Computed values

Compound & Symmetry & Theory & Remark & Result \\
\hline
Ag1 O7 Se2 Ta1 & Cmcm & r2SCAN+rVV10 & - & rate of change of the band gap with pressure -38.1 meV/GPa; calculated band gap volume deformation potential 1.80 eV; calculated a$_V$ (lowest direct gap) 1.80 eV; modulus of hydrostatic compression 47.1 GPa \\
Na$_4$ZnP$_6$O$_{18}$·6H$_2$O & P$\bar{1}$ & r2SCAN & - & rate of change of the band gap with pressure 61.9 meV/GPa; calculated band gap volume deformation potential -1.97 eV; calculated a$_V$ (lowest direct gap) -1.92 eV; modulus of hydrostatic compression 31.8 GPa \\
Co1 Mn1 O4 & C2/c & r2SCAN+U & - & rate of change of the band gap with pressure -18.4 meV/GPa; calculated band gap volume deformation potential 2.09 eV; calculated a$_V$ (lowest direct gap) 1.79 eV; log-log slope of magnetic moment versus volume 0.70; modulus of hydrostatic compression 114 GPa \\
Ba1 Cu1 O6 Se2 & C2/c & r2SCAN & - & rate of change of the band gap with pressure 3.4 meV/GPa; calculated band gap volume deformation potential -0.12 eV; calculated a$_V$ (lowest direct gap) -0.01 eV; log-log slope of magnetic moment versus volume -0.03; modulus of hydrostatic compression 35.9 GPa \\
Ir1 Mg1 Nb1 Zn1 & F$\bar{4}$3m & r2SCAN & - & rate of change of the band gap with pressure 7.1 meV/GPa; calculated band gap volume deformation potential -1.19 eV; calculated a$_V$ (lowest direct gap) -1.62 eV; modulus of hydrostatic compression 168 GPa \\
Na3TbMo2O6 & C2/m & r2SCAN+U & 4f levels left out; 4f moments left out & rate of change of the band gap with pressure 64.8 meV/GPa; calculated band gap volume deformation potential -6.48 eV; calculated a$_V$ (lowest direct gap) -6.45 eV; log-log slope of magnetic moment versus volume 0.20; modulus of hydrostatic compression 100 GPa \\
In4 Se7 Sn1 & Pc & r2SCAN+rVV10 & - & rate of change of the band gap with pressure 62.4 meV/GPa; calculated band gap volume deformation potential -1.49 eV; calculated a$_V$ (lowest direct gap) -2.17 eV; modulus of hydrostatic compression 23.9 GPa \\
Ca2 O7 Ta2 & Cmcm & r2SCAN & - & rate of change of the band gap with pressure 14.7 meV/GPa; calculated band gap volume deformation potential -2.16 eV; calculated a$_V$ (lowest direct gap) -1.80 eV; modulus of hydrostatic compression 147 GPa \\